| compound | space group | case | method | remark | result | expt. |
|---|---|---|---|---|---|---|
| BaCaGaF₇ | P2/c | - | DFT-r2SCAN | - | phonon free energy Fph(50 K) 48 meV/atom; phonon free energy Fph(100 K) 45 meV/atom; phonon free energy Fph(200 K) 32 meV/atom; phonon free energy Fph(298 K) 10 meV/atom; phonon free energy Fph(600 K) -98 meV/atom; phonon free energy Fph(1000 K) -299 meV/atom | - |
| Tl₂NiCl₅ | P4/mmm | - | r2SCAN+U+rVV10 shifted to the HSE06 gap | - | calculated blueshift of the absorption onset from the bandgap 0.44 eV; photon energy at which the direct absorption coefficient reaches 10 μm⁻¹ 1.71 eV; direct absorption coefficient at 589 nm 12 per μm; ideal solar conversion efficiency of a 0.5 micron thick PV cell without phonon-assisted absorption 21.9 % | - |
| LiBa4CuO4(CO3)2 | I-42m | holes | r2SCAN+SOC | The undoped crystal's own electrons and holes change the coefficient by 10 μV/K or more up to 10¹⁸ per cm³ at 900 K, and the second set's often at heavier doping and lower temperature too. Those values hang on the gap, and on giving electrons and holes the same relaxation time. r2SCAN usually makes a gap too narrow. HSE06 gives these bands a gap of 2.69 eV | (PF/τ)_max (300 K) 7.5 ×10¹⁰ W/(m K² s); (PF/τ)_max (600 K) 13 ×10¹⁰ W/(m K² s); (PF/τ)_max (900 K) 18 ×10¹⁰ W/(m K² s) | - |
| TlBiIn₂I₆ | R3 | - | r2SCAN+rVV10 | - | per-atom electron population of the occupied In(5s) states 2.0; normalized first moment of the occupied In 5s projected density of states about the VBM -2.73 eV; per-atom electron population of the occupied In(5p) states 0.9; per-atom electron population of the occupied I(5p) states 5.2; normalized first moment of the occupied I 5p projected density of states about the VBM -2.03 eV | - |
| Cs₃PrAc₂O₆ | C2/m | - | DFT-r2SCAN | - | volume 22 Å^3/atom | - |
| ZrNbSi | I4/mmm | - | DFT-r2SCAN | - | reflectivity for light of wavelength 450 nm 50 %; reflectivity for light of wavelength 550 nm 55 %; reflectivity for light of wavelength 633 nm 58 %; reflectivity for light of wavelength 650 nm 57 % | - |
| K₂Hf₃O₆(O₂) | C2/m | - | HSEsol | - | net spin moment 0.0 μB per atom | - |
| Zr₂Mn₃Ni | R3̄m | - | r2SCAN+SOC | - | orbital contribution to the Ni magnetic moment with spins oriented along the c axis 0.040 Bohr magnetons; local orbital moment on Ni for spin quantisation along the a axis 0.036 Bohr magnetons | - |
| C₆H₁₆Al₂Cl₄N₂ | P1̄ | under 1 GPa pressure | r2SCAN+D3(BJ) | - | length of lattice vector a 6.538 Å; b 7.092 Å; unit-cell edge length c 7.880 Å; density 1.657 g/cm3; average nearest-neighbor distance 1.308 Å; shortest bond length from Cl to its first coordination sphere 2.111 Å | - |
| Zr3Ir2PdZn3 | P-62m | 193Ir Mössbauer spectrum | DFT-r2SCAN | - | Ir Mössbauer shift δ (w.r.t. Ir metal) 1.96 mm/s | - |
| La₆BiAs₂Se₃ | C2/m | - | r2SCAN+rVV10 | - | CIE 1976 lightness 59; a* coordinate in CIELAB color space -5; yellowness (b*) -2; CIE 1976 a,b chroma 6 | - |
| W3Te2Se4 | P-6m2 | electrons | HSE06+SOC | - | Seebeck coefficient (1e+18 cm⁻³ doping, 300 K) -510 μV K⁻¹; Seebeck coefficient (1e+19 cm⁻³ doping, 300 K) -313 μV K⁻¹; Seebeck coefficient (1e+20 cm⁻³ doping, 300 K) -127 μV K⁻¹; Seebeck coefficient (1e+21 cm⁻³ doping, 300 K) -41 μV K⁻¹ | - |
| SrLaAuTeSe₂ | Cmcm | - | r2SCAN+rVV10 shifted to the HSE06 gap | - | long-wavelength refractive index 2.74; electronic contribution to the dielectric constant 7.53; n(589 nm) 3.13; Δn (long-wavelength limit) 0.044; birefringence at 589 nm 0.160; photon energy at which the direct absorption coefficient reaches 1 μm⁻¹ 2.06 eV | - |
| Na3AsS3 | P213 | N on S's site | r2SCAN with HSE06 band edges | - | emission bandwidth at room temperature for electron capture by a center of charge 0 0.52 eV | - |
| RbCeBeSe₃ | P2₁/m | - | r2SCAN+rVV10 | - | effective valence band density of states (300 K) 1.8e+21 per cm³; splitting between the top valence band and the next same-spin band 0.00 eV; ΔE to VB top of opposite spin 1.54 eV | - |
| Ba5Sr6 | Immm | - | DFT-r2SCAN | - | spontaneous magnetization 0.003 T; spin polarization at the Fermi level 12 % | - |
| CuAu-ordered CuAlSe2 | P-4m2 | - | r2SCAN+rVV10 and r2SCAN | - | mean polar LO phonon energy 38 meV | - |
| (H₃O)Sc(H₅O₂)F₅·2H₂O | Pc | - | r2SCAN+rVV10 | - | energy above the convex hull 0.0 meV/atom; crystal binding energy relative to isolated atoms 3.97 eV per atom; density 1.89 g/cm3 | - |
| 2H delafossite CuGaO₂ | - | - | DFT-r2SCAN | - | Eg (r2SCAN, 300 K) 0.98 eV | CuGaO2 (delafossite): optical gap 3.6 eV (direct absorption edge) |
| CdMg₃O₄ | P4̄m2 | - | GW (G0W0 from r2SCAN) | - | calculated direct gap Eg,dir 3.679 eV | - |
| GeSeS | P2₁/c | - | r2SCAN+D4 | - | density 3.83 g/cm3; decomposition energy ΔEd (compound minus competing phases) 16 meV/atom | GeSeS (β): density 3.6 g/cm³ (after shock compression) |
| NH4KI2 | I41/amd | - | DFT-r2SCAN | - | EFG tensor eigenvalue Vzz for I 1.45 ×10²¹ V/m²; η of the EFG at I 0.25; magnitude of the I quadrupole coupling constant 24.1 MHz; highest I NQR frequency 7.15 MHz | - |
| tetragonal TlInTe2 | I4/mcm | electrons | r2SCAN+SOC | The undoped crystal's own electrons and holes change the coefficient by 10 μV/K or more up to 10¹⁹ per cm³ at 900 K, and the second set's often at heavier doping and lower temperature too. Those values hang on the gap, and on giving electrons and holes the same relaxation time. r2SCAN usually makes a gap too narrow. HSE06 gives these bands a gap of 0.84 eV | (PF/τ)_max (300 K, abs(S) ≥ 100 μV/K) 11 ×10¹⁰ W/(m K² s) | - |
| wolframite-type MgMoO4 | P2/c | - | DFT-r2SCAN | - | electron effective mass me* along the b direction 1.6 mₑ; conduction-band effective mass along c 1.9 mₑ; electron effective mass along a 4.5 mₑ | - |